{"compound": "monoclinic AgHgSCl", "space_group": "P2/m, No. 10", "method": "r2SCAN+rVV10", "total magnetic moment [μB per formula unit]": 0.00}